Computed values

crystal; symmetry; method; cell volume V [Å³]; number of formula units Z
Zr5MoN6; C2/m; r2SCAN meta-GGA; 281.5; 2